CaGa2Ni [Cmcm, orthorhombic], (001) face, film 6.9 angstroms in thickness; HSE (remark: doubtful: it includes the strain energy of another functional's geometry); E_surf: 1.19 J/m^2
N2Nb3 [R-3c, rhombohedral], (01-12) face; r²SCAN; E_surf: 2.38 J/m^2
MnTiVW [F-43m, cubic], (110) face, film 8.5 angstroms in thickness; GGA-PBEsol; E_surf: 2.87 J/m^2
LiSc3Rh4 [R-3m], (12-38) surface; r²SCAN; E_surf: 1.92 J/m^2
YBi15O24 [Pm], (112) surface; r²SCAN; E_surf: 0.49 J/m^2
SiTc2Ti [Fm-3m, cubic], (100) face; r²SCAN; E_surf: 2.33 J/m^2
Mg2BN2Br [C2/c], (010) surface, 9.9 Å film; LDA; E_surf: 0.95 J/m^2
AsGeMo2 [P-6m2, hexagonal], (11-23) face; r²SCAN; E_surf: 2.03 J/m^2